crystal	symmetry	theory	O p character of the valence band edge [%]	Cu d-orbital contribution to the top of the valence band [%]
CsCuO	Cmcm	DFT (r2SCAN)	23	63